- calcium titanium fluoride (Ca2TiF6) (space group I4/mmm, #139): r²SCAN total magnetic moment 2.00 μB per formula unit
- scandium carbide (Sc4C3) (space group I-43d, #220): r²SCAN+rVV10 total spin moment 0.00 μB per formula unit
- MgNi6Si6 (space group P6/mmm): GGA-PBE net moment 0.00 μB per formula unit
- scandium nickel boride (ScNi3B2) (space group P6/mmm, #191): r²SCAN total magnetic moment 0.00 μB/formula unit
- H2V2O5 (space group C2/m, #12): HSE total magnetic moment 2.00 μB/formula unit
- intermetallic CoRh6Ag (space group P4/mmm, #123): GGA-PBEsol (remark: not the ground state) total spin moment 0.00 μB/formula unit
- manganese tellurite (space group P21/c, #14): HSE (remark: not the ground state) total spin moment 5.0 μB per formula unit
- Y2CoRuGa (space group Imm2): r²SCAN net moment 1.51 μB/formula unit
- intermetallic FePtNi (space group Amm2, #38): GGA-PBEsol total magnetic moment 3.83 μB/formula unit
- MgAl2SiAs4 (space group I-4): r²SCAN+rVV10 total spin moment 0.00 μB/formula unit
- MnTe (space group P63/mmc): optB88-vdW (remark: doubtful: it relaxed to a cell whose proportions differ from the given one's by over 8%; other calculations of this phase find no net moment) total magnetic moment per formula unit 4.22 μB
- Ba2PCl (space group R-3m, #166): HSE total magnetic moment 0.00 μB per formula unit
- strontium calcium magnesium phosphide (SrCaMgP2) (space group Cmc21, #36): r²SCAN net magnetic moment 0.00 μB/formula unit
- Sr5P2O2 (space group Pmn21, #31): r²SCAN magnetic moment per formula unit 0.00 μB
- copper manganese tantalum selenide (Cu6MnTaSe8) (space group F-43m, #216): HSE total magnetic moment 0.00 μB/formula unit
- intermetallic Fe2Ni9Pb (space group P4/mmm, #123): optB88-vdW (remark: another spin order may be lower) total magnetic moment 9.92 μB/formula unit